Compound  Space group  Functional  Remark  E_form [eV/atom]  measured
CGaRuY2  P4/mmm, no. 123  r²SCAN  -  -0.5  -
Y5Ni2Al3  Cmcm  r²SCAN  -  -0.4  -
RuTa3  Cmcm, no. 63  PET-OMat-S (machine-learned potential)  -  -0.2  -
GaLaPdY  Amm2, no. 38  r²SCAN  -  -0.7  -
BaMg6Zn3  P2_1/m, no. 11  r²SCAN  -  -0.1  -
Ba3In3PtSn2  P-62m, no. 189  r²SCAN  -  -0.7  -
Ag4CdHgSi2Se2Te6  Cm  HSE06  -  -0.3  -
BaGa3H3Ra2Si3  R3, no. 146  PBEsol  -  -0.4  -
Sn9Si7  P3m1  LDA  doubtful: it includes the strain energy of another functional's geometry  0.2  -
ordered Sr0.5Ca0.5Ag  Pmma, no. 51  r²SCAN  -  -0.3  -
FeNb2  I4/mcm, no. 140  r²SCAN  -  0.1  -
Ca4LaTe5  I4/m, no. 87  r²SCAN+rVV10  -  -1.9  -
CFeInSc2  P4/mmm, no. 123  r²SCAN  -  -0.5  -
Cs2I6NaV  P-3m1, no. 164  LAK  doubtful: it includes the strain energy of another functional's geometry  -1.4  -
KMo3Te3  P6_3/m, no. 176  r²SCAN+rVV10  -  -0.6  -
orthorhombic dibarium silicate  -  r²SCAN  -  -3.3  formation enthalpy = -544.8 kcal/mol